First-principles data

BaSr2Ge4 (#71) was studied in DFT (r2SCAN), where its formation energy equals -0.65 eV per atom.
Zr3Co2Ru (#65) was studied in DFT (r2SCAN), where its wavelength (dip in reflectance) equals 720 nm and its reflectance (dip in reflectance) equals 48 %.
Within r²SCAN shifted to the HSE06 gap, Na3PO3S (#161) is found to have a refractive index at long wavelengths of 1.67, an electronic permittivity of 2.79, a refractive index at 589 nm of 1.69, a birefringence at long wavelengths of 0.091, a birefringence at 589 nm of 0.099 and a Abbe number of 41.
TaW8 (#139) was studied in DFT (r2SCAN), where its bulk modulus equals 306 GPa.